At the r2SCAN+U level, Li2Cr2B4O9(OH)3 (space group P1, no. 1) shows a bulk elastic modulus of 130 GPa.